ruthenium monoboride (P-6m2, hexagonal) ((11-20) biaxial strain, ε = +1.2%) was studied in PBEsol, where its lowest optical phonon at the zone centre (negative if imaginary) equals 532.9 cm⁻¹.
Within r2SCAN, InGa4P2Sb3 (R3m, rhombohedral) (with the lattice vectors of InGa4P2As3) is found to have a lowest optical phonon at the zone centre (negative if imaginary) of 24.17 cm⁻¹.
TlKF2 (R-3m, rhombohedral) was studied in PET-MAD-S 1.6 (machine-learned potential), where its lowest optical phonon at the zone centre (negative if imaginary) equals 40.11 cm⁻¹.
Within HSE06, CsKPdSi2 (P-6m2, hexagonal) is found to have a lowest optical phonon at the zone centre (negative if imaginary) of 21.75 cm⁻¹.
Within r2SCAN, silver aluminate (P6_3/mmc, hexagonal) is found to have a lowest optical phonon at the zone centre (negative if imaginary) of 47.58 cm⁻¹, a mean electronic relative permittivity of 5.311, a long-wavelength refractive index (mean over directions) of 2.304 and a birefringence (extraordinary less ordinary index) of -0.099.
Ni2As (Fm-3m, cubic) was studied in r2SCAN, where its lowest optical phonon at the zone centre (negative if imaginary) equals 198.5 cm⁻¹.
rock-salt cadmium sulphide (Fm-3m, cubic) (+3% strain applied along the [001] axis) was studied in PBEsol+D3(BJ), where its lowest optical phonon at the zone centre (negative if imaginary) equals 93.82 cm⁻¹.
Within rigid-ion Morse (force field), ZnSiO3 (R3c) is found to have a lowest optical phonon at the zone centre (negative if imaginary) of 169.1 cm⁻¹.
Within r2SCAN, rhombohedral Ca3SiO5 (R3m) is found to have a lowest optical phonon at the zone centre (negative if imaginary) of 68.11 cm⁻¹.
LaInSe2 (P21/m) was studied in PBEsol, where its lowest optical phonon at the zone centre (negative if imaginary) equals 51.89 cm⁻¹.
Li2RaGeSe4 (I-42m, tetragonal) (+1.6% biaxial strain parallel to (001), zero out-of-plane strain) was studied in r2SCAN, where its lowest optical phonon at the zone centre (negative if imaginary) equals 56.25 cm⁻¹.
Sc3CoIn2 (P4/mmm, tetragonal) ((110) biaxial strain, ε = +1.2%) was studied in r2SCAN, where its lowest optical phonon at the zone centre (negative if imaginary) equals 74.46 cm⁻¹.
Within LDA, GaAl4PAs4 (Imm2, orthorhombic) is found to have a lowest optical phonon at the zone centre (negative if imaginary) of 74.64 cm⁻¹.
Within rVV10, PtCl3I (C2/m, monoclinic) is found to have a lowest optical phonon at the zone centre (negative if imaginary) of 58.77 cm⁻¹.
HgZn4Te5 (I-4m2) (at 4 GPa) was studied in SevenNet-0 (machine-learned potential), where its lowest optical phonon at the zone centre (negative if imaginary) equals 21.25 cm⁻¹.
Within PET-OMat-S (machine-learned potential), Sr2CaO3 (P-3m1, trigonal) (+1% biaxial strain parallel to (0001), zero out-of-plane strain) is found to have a lowest optical phonon at the zone centre (negative if imaginary) of 90.43 cm⁻¹.
Within rVV10, lead orthogermanate (P1, triclinic) (with the lattice vectors of SnPb2O4) is found to have a lowest optical phonon at the zone centre (negative if imaginary) of 43.25 cm⁻¹.
Hf2SiP3 (P-4m2, tetragonal) was studied in PBEsol, where its lowest optical phonon at the zone centre (negative if imaginary) equals 80.30 cm⁻¹.
HfPdNiGa (F-43m, cubic) was studied in PBEsol, where its lowest optical phonon at the zone centre (negative if imaginary) equals 94.51 cm⁻¹.
Within PBEsol, Ti3Mn2Fe (P4/mmm, tetragonal) ((001) biaxial strain, ε = -3%) is found to have a lowest optical phonon at the zone centre (negative if imaginary) of 114.4 cm⁻¹.
MnPtGa2 (P4/mmm, tetragonal) was studied in MACE-MPA-0 (machine-learned potential) (remark: not the ground state), where its lowest optical phonon at the zone centre (negative if imaginary) equals 54.10 cm⁻¹.
Within PBEsol, TiNbNi2Zn2 (P-3m1) is found to have a lowest optical phonon at the zone centre (negative if imaginary) of 104.8 cm⁻¹.
Within PBEsol, Cu5Pb (R32, rhombohedral) is found to have a lowest optical phonon at the zone centre (negative if imaginary) of 33.07 cm⁻¹.
Hf2TiS5Se (Cm, monoclinic) (uniaxial [100] strain of +4.5%, laterally clamped) was studied in rVV10, where its lowest optical phonon at the zone centre (negative if imaginary) equals -101.2 cm⁻¹.